DFT results

Compound, Symmetry, Functional, Upper band edge of the filled d manifold [eV]
Pd2Se, Pnma, r²SCAN, -1.15